Formula; Space group; Theory; Vibrational Helmholtz energy A_vib at 50 K [meV atom⁻¹]; Vibrational Helmholtz energy A_vib at 100 K [meV atom⁻¹]; Vibrational Helmholtz energy A_vib at 200 K [meV atom⁻¹]; Vibrational Helmholtz energy A_vib at 298 K [meV atom⁻¹]; Vibrational Helmholtz energy A_vib at 600 K [meV atom⁻¹]; Vibrational Helmholtz energy A_vib at 1000 K [meV atom⁻¹]
pentavanadium octasulfide (V5S8); #12; r2SCAN; 47; 45; 34; 14; -87; -280
WCrBa2O6; #139; r²SCAN+U; 56; 54; 41; 20; -83; -275
CrYS3; #62; r2SCAN; 41; 38; 25; 1; -113; -322
V3Ba5O12F apatite; -; r2SCAN; 59; 56; 42; 19; -89; -287
VCoGe; F-43m; r2SCAN; 45; 43; 32; 12; -91; -287
Zr(C2O4)(OH)2; #15; r2SCAN; 144; 143; 137; 126; 65; -62
Ca4SiP4; #137; r2SCAN; 41; 38; 24; 1; -114; -324
lead dioxide (PbO2); #62; r2SCAN; 56; 53; 41; 21; -79; -268
V3Sc2O8; #2; r²SCAN+U; 72; 71; 65; 52; -22; -175
Sr5Sb3F; #140; r²SCAN+rVV10; 20; 14; -14; -53; -218; -495
SnRhCuS4; #74; r2SCAN; 42; 40; 26; 3; -110; -318
RbCeS2; R-3m; r²SCAN+rVV10; 27; 22; 0.0; -33; -178; -430
ErRbO2; #166; r2SCAN; 45; 42; 27; 2; -112; -322
ScWF6; R-3; r²SCAN+U; 51; 48; 35; 13; -95; -294
antifluorite lithium selenide; #225; r2SCAN; 47; 45; 32; 11; -95; -293
Ga2CuAsTe2; #119; r²SCAN+rVV10; 27; 22; 0.0; -34; -179; -432